Simulation summary

According to GGA-PBEsol, In₃Al₂AsSb₄ (R3m) has a lowest optical phonon at the zone centre (negative if imaginary) of 27.27 cm⁻¹.
According to PET-OMat-S (machine-learned potential), vacancy-ordered double perovskite Cs₂ZrBr₆ (Fm3̄m) has a lowest optical phonon at the zone centre (negative if imaginary) of 17.92 cm⁻¹.
At the GGA-PBEsol level, BiTiO₃ (R3̄c) shows a lowest optical phonon at the zone centre (negative if imaginary) of 61.82 cm⁻¹.
According to r²SCAN, ilmenite-type LiNbO3 (R-3) (+2% biaxial strain in the (11-20) plane, other dimensions held) has a lowest optical phonon at the zone centre (negative if imaginary) of 130.3 cm⁻¹.
At the r²SCAN level, Au2HgGeTe4 (I-42m) shows a lowest optical phonon at the zone centre (negative if imaginary) of 10.01 cm⁻¹.
According to DFT-LDA, CsRbTe (F4̄3m) has a lowest optical phonon at the zone centre (negative if imaginary) of 70.27 cm⁻¹.
At the GGA-PBEsol level, wurtzite GeC (-2.25% biaxial strain in the (0001) plane, other dimensions held) shows a lowest optical phonon at the zone centre (negative if imaginary) of 152.3 cm⁻¹, a mean electronic relative permittivity of 7.729, a long-wavelength refractive index (mean over directions) of 2.780 and a birefringence (extraordinary less ordinary index) of 0.110.
At the BEEF-vdW level, Ag₂WSe₄ (I4̄2m) (remark: doubtful: it relaxed to a cell whose proportions differ from the given one's by over 8%) shows a lowest optical phonon at the zone centre (negative if imaginary) of 35.29 cm⁻¹.
At the GGA-PBEsol level, Sc₃In₂GaN₆ (P3m1) (+3.38% shear strain between [1-100] and [0001]) shows a lowest optical phonon at the zone centre (negative if imaginary) of 54.83 cm⁻¹.
At the HSE level, CaMo₂O₄ (I4₁/amd) (+1.2% uniaxial strain along [100]) shows a lowest optical phonon at the zone centre (negative if imaginary) of -119.0 cm⁻¹.
At the HISS level, L12 Ni₃In shows a lowest optical phonon at the zone centre (negative if imaginary) of 147.7 cm⁻¹.
At the HSE level, TiZn2Si (P4/mmm) shows a lowest optical phonon at the zone centre (negative if imaginary) of 154.6 cm⁻¹.
At the GGA-PBEsol level, In₃AlP₃As (Amm2) (-2.4% biaxial strain in the (010) plane) shows a lowest optical phonon at the zone centre (negative if imaginary) of 45.79 cm⁻¹.
According to r²SCAN, SrPdF6 (R-3m) (remark: doubtful: two programs disagree under PBEsol) has a lowest optical phonon at the zone centre (negative if imaginary) of -63.31 cm⁻¹.
At the r²SCAN level, Sr₂LuWO₆ (C2/m) shows a lowest optical phonon at the zone centre (negative if imaginary) of 71.70 cm⁻¹.
At the PET-MAD-S 1.6 (machine-learned potential) level, MgCd₂Zn₂Se₅ (R3m) shows a lowest optical phonon at the zone centre (negative if imaginary) of 28.20 cm⁻¹, a mean lattice thermal conductivity at 300 K of 5.528 W/(m K), a lattice thermal conductivity across the c axis at 300 K of 6.378 W/(m K) and a mean lattice thermal conductivity at 300 K with a single isotope of each element of 5.724 W/(m K).
According to BEEF-vdW, MgHfRuPt (F4̄3m) has a lowest optical phonon at the zone centre (negative if imaginary) of 141.9 cm⁻¹.
According to r²SCAN, Ni5Ag (P4/mmm) has a lowest optical phonon at the zone centre (negative if imaginary) of 85.65 cm⁻¹.
According to r²SCAN, ordered Ga₀.₇₅Al₀.₂₅N (I4̄2m) (-4.5% uniaxial strain along [001]) has a lowest optical phonon at the zone centre (negative if imaginary) of 215.4 cm⁻¹.
According to r²SCAN, Rb3WO3F3 (R3) has a lowest optical phonon at the zone centre (negative if imaginary) of 53.65 cm⁻¹, a mean electronic relative permittivity of 2.410, a long-wavelength refractive index (mean over directions) of 1.552 and a birefringence (extraordinary less ordinary index) of -0.058.
According to r²SCAN, ordered CaAs₀.₂₅P₂.₇₅ (P1) (+1% biaxial strain in the (100) plane) has a lowest optical phonon at the zone centre (negative if imaginary) of 57.59 cm⁻¹, a mean electronic relative permittivity of 9.174 and a long-wavelength refractive index (mean over directions) of 3.029.
At the GGA-PBEsol level, ZnMn₂SnO₆ (R3) shows a lowest optical phonon at the zone centre (negative if imaginary) of 114.8 cm⁻¹.
At the MACE-MPA-0 (machine-learned potential) level, AlIn₃Sn₂S₂ (C2) shows a lowest optical phonon at the zone centre (negative if imaginary) of 45.79 cm⁻¹.
According to r²SCAN, BaSr2CaTe4 (P2/m) has a lowest optical phonon at the zone centre (negative if imaginary) of 48.64 cm⁻¹, a mean electronic relative permittivity of 5.483 and a long-wavelength refractive index (mean over directions) of 2.342.